RbPtNp2S4 (Cmcm) / r2SCAN / net magnetic moment μ 0.89 Bohr magnetons per atom
MnFe3S4 (P-42m), on the lattice of MnFe3Se4 / r2SCAN / net magnetic moment μ 0.11 Bohr magnetons per atom
CrFePd₈Au₂ intermetallic (Fmmm, No. 69) / PBEsol (remark: not the ground state) / net magnetic moment μ 0.56 Bohr magnetons per atom
Hf₃Zn₅ intermetallic (R3̄m, No. 166) / r2SCAN / net magnetic moment μ 0.32 Bohr magnetons per atom
chromium oxide (Cr₃O₅) (C2/c, No. 15) / r2SCAN+U / net magnetic moment μ 1.00 Bohr magnetons per atom
Mn5Ir (Amm2) / r2SCAN / net magnetic moment μ 0.00 Bohr magnetons per atom
Nb₃C₃Sb (P2₁/m, No. 11) / r2SCAN / net magnetic moment μ 0.00 Bohr magnetons per atom
ScHfSn (P63/mmc) / r2SCAN / net magnetic moment μ 0.22 Bohr magnetons per atom
Sr₂Ca₄PbSiO₂ (I4/mmm, No. 139) / r2SCAN / net magnetic moment μ 0.00 Bohr magnetons per atom
rubidium ozonide (RbO₃) (P2₁/c, No. 14) / r2SCAN / net magnetic moment μ 0.00 Bohr magnetons per atom
ordered CrBr₃.₅Cl₀.₅ (Cm, No. 8), keeping the Mo₂Br₇Cl lattice / HSE06 / net magnetic moment μ 0.40 Bohr magnetons per atom
potassium plutonium fluoride (K₂PuF₇) (C2/c, No. 15) / r2SCAN / net magnetic moment μ 0.30 Bohr magnetons per atom
KCaPuBr6 (P-31c) / r2SCAN+rVV10 / net magnetic moment μ 0.00 Bohr magnetons per atom
Co₂Pd₂Cu₃ intermetallic (Imm2, No. 44), [100] axis strained by +2%, remaining dimensions unchanged / PBEsol / net magnetic moment μ 0.58 Bohr magnetons per atom
lanthanum nickel oxide (La₂NiO₅) (Cccm, No. 66) / r2SCAN+U / net magnetic moment μ 0.12 Bohr magnetons per atom
CuZn(SO₄)₂ (P2₁/c, No. 14) / r2SCAN / net magnetic moment μ 0.00 Bohr magnetons per atom
yttrium iridium telluride (Y₄IrTe) (Pnma, No. 62) / r2SCAN / net magnetic moment μ 0.07 Bohr magnetons per atom
gallium vanadium oxide (Ga₃VO₇) (R3m, No. 160) / r2SCAN+U / net magnetic moment μ 0.00 Bohr magnetons per atom
PbGeTeO₆ (P312, No. 149) / r2SCAN+rVV10 / net magnetic moment μ 0.00 Bohr magnetons per atom
EuHg₂ intermetallic (P6/mmm, No. 191) / r2SCAN / net magnetic moment μ 0.00 Bohr magnetons per atom
LaY₆In intermetallic (P4/mmm, No. 123) / r2SCAN / net magnetic moment μ 0.10 Bohr magnetons per atom
molybdenum tetrafluoride (MoF₄) (I4/mmm, No. 139) / r2SCAN+U+rVV10 / net magnetic moment μ 0.00 Bohr magnetons per atom
TiMoS₂Te₂ (P6̄m2, No. 187), biaxially strained by +1.5% in the (0001) plane / r2SCAN+rVV10 / net magnetic moment μ 0.03 Bohr magnetons per atom
CaMn6SiO12 (I41/acd) / r2SCAN+U / net magnetic moment μ 1.20 Bohr magnetons per atom